First-principles data

[GGA-PBEsol] Nb2MnAu9 (P4/mmm): cell volume = 205.5 Å³, number of atoms in the cell = 12, volume per atom = 17.13 Å³
[LAK] double perovskite Ba2NiMoO6 (Fm-3m): unit cell volume = 540.2 Å³, number of formula units Z = 4
[vdW-DF-C09] Cs2FI (P4/mbm): unit cell volume (Z = 2) = 303.9 Å³
[GGA-PBEsol] Rh2V (Fmmm) (remark: doubtful: it relaxed to a cell whose proportions differ from the given one's by over 8%): conventional cell volume (Z = 4) = 159.8 Å³
[MACE-MPA-0 (machine-learned potential)] ZrCo2Si2 (I4/mmm): volume of the unit cell = 135.8 Å³, number of formula units Z = 2
[r²SCAN] Zr4InN3 (P6_3/mmc): unit cell volume = 235.4 Å³, number of formula units Z = 2
[GFN1-xTB (tight binding)] Ga2AlP3 (Cc): conventional cell volume = 530.4 Å³, number of atoms in the cell = 24
[BEEF-vdW] CuLaSb (P6_3/mmc): conventional cell volume (Z = 4) = 304.4 Å³
[GGA-PBE] MnLi2Ge (Fm-3m): unit cell volume = 228.2 Å³, number of formula units Z = 4
[MS2] Y3PSe2 (P-3m1): cell volume V (6 atoms) = 140.0 Å³
[HISS] LaLiSTe (P3m1): unit cell volume (Z = 1) = 117.8 Å³
[r²SCAN] V24Al7BO72 (P-1): unit cell volume (104 atoms) = 1502 Å³, volume per atom = 14.44 Å³
[GGA-PBEsol] Co4PtPdFe4Mn2 (C2/m): unit cell volume (24 atoms) = 290.4 Å³
[PET-OMat-S (machine-learned potential)] Ni2Pt2CoMn (P2/m): cell volume V = 77.71 Å³, number of formula units Z = 1
[HSE06] AlGaZnO4 (I-4): unit cell volume (Z = 2) = 175.2 Å³
[r²SCAN+rVV10] RbAg2NbS4 (C2/m): cell volume = 821.8 Å³, number of formula units Z = 4, volume per atom = 25.68 Å³
[LDA] Br (I4/mmm): unit-cell volume (2 atoms) = 52.77 Å³
[r²SCAN+rVV10] Bi3O4 (P222): unit cell volume = 1116 Å³, number of formula units Z = 9, volume per atom = 17.71 Å³
[r²SCAN] ZnThSbN (P4/nmm): unit cell volume = 169.6 Å³, number of atoms in the cell = 8
[r²SCAN] pyrochlore Os2KO6: volume of the conventional unit cell = 1027 Å³, number of formula units Z = 8, volume per atom = 14.26 Å³
[GGA-PBEsol] WGePbO6 (P2): unit cell volume = 186.2 Å³, number of formula units Z = 1
[r²SCAN] B2O3 (P3_2): cell volume (30 atoms) = 218.4 Å³
[LDA] PdZrSi (P-6m2): unit-cell volume = 48.07 Å³, number of formula units Z = 1
[r²SCAN] Ta3B4 (Immm): unit cell volume = 144.6 Å³, number of formula units Z = 2, volume per atom = 10.33 Å³
[rMS-RPBEl] InAl3As2Bi2 (P3m1): unit cell volume = 233.6 Å³, number of formula units Z = 1
[r²SCAN+rVV10] KHgAs (P63/mmc): unit cell volume (6 atoms) = 173.8 Å³
[PET-OMat-S (machine-learned potential)] Al5Pt2Ta (Fmmm): volume of the conventional unit cell (Z = 4) = 501.0 Å³, volume per atom = 15.66 Å³
[WC] Cu2SiS3 (Imm2): unit cell volume (Z = 2) = 209.2 Å³
[SevenNet-l3i5+D3(BJ) (machine-learned potential)] NbTaNa2O6 (R3): unit cell volume (hexagonal axes) = 362.7 Å³, number of atoms in the cell = 30, volume per atom = 12.09 Å³
[r²SCAN+D4] C2N4TeS (P2_1): unit-cell volume = 262.9 Å³, number of formula units Z = 2
[GGA-PBEsol] MoW (Cmme): unit cell volume = 124.1 Å³, number of formula units Z = 4, volume per atom = 15.52 Å³
[r²SCAN+rVV10] Ti3Cu2O (P4132): cell volume V = 296.8 Å³, number of atoms in the cell = 24, volume per atom = 12.37 Å³